First-principles data

Q: What does r²SCAN give for CaPd<sub>2</sub>AgZn<sub>2</sub> (space group P-3m1, trigonal)?
A: The cell volume is 109.4 Å³ and the number of formula units Z is 1.

Q: What does r²SCAN give for RbTe (space group P63/mmc)?
A: The unit cell volume is 185.6 Å³, the number of atoms in the cell is 4 and the volume per atom is 46.39 Å³.

Task: estimate the SevenNet-0+D3(BJ) (machine-learned potential) result for H2Cd2O2BrCl (space group P3m1).
Answer: volume of the unit cell (Z = 1) 126.3 Å³

Task: estimate the MACE-MPA-0 (machine-learned potential) result for NbCr<sub>4</sub>Al<sub>3</sub> (space group P4/mmm, tetragonal).
Answer: unit cell volume (8 atoms) 116.1 Å³

Task: estimate the r2SCAN+rVV10 result for NaNdPt4 (space group F-43m).
Answer: cell volume 439.0 Å³ and number of formula units Z 4

Q: What does HSE06 give for Y2Sc2Ge2N (space group I4/mmm)?
A: The cell volume V is 278.7 Å³ and the number of atoms in the cell is 14.

Task: estimate the GGA-PBE result for CrMoO<sub>6</sub> (space group P4/mmm, tetragonal).
Answer: conventional cell volume 104.5 Å³ and number of formula units Z 1

Q: What does vdW-DF-cx give for rock-salt ZnO (space group Fm-3m)?
A: The unit-cell volume (Z = 4) is 78.59 Å³ and the volume per atom is 9.824 Å³.

Task: estimate the HSE06+D3(BJ) result for MoNbS2Se2 (space group P-6m2).
Answer: volume of the conventional unit cell (6 atoms) 110.4 Å³

Task: estimate the r²SCAN result for TiMoB<sub>2</sub> (space group Pmc2<sub>1</sub>, orthorhombic).
Answer: cell volume 82.24 Å³ and number of formula units Z 2

Q: What does PET-OMat-S (machine-learned potential) give for AlB2-type NbB<sub>2</sub> (space group P6/mmm, hexagonal)?
A: The unit cell volume (Z = 1) is 28.06 Å³ and the volume per atom is 9.354 Å³.

Task: estimate the r²SCAN result for In<sub>4</sub>Al<sub>3</sub>N<sub>4</sub>Sb<sub>3</sub> (space group R3m, rhombohedral).
Answer: volume of the unit cell (hexagonal axes) 852.4 Å³ and number of formula units Z 3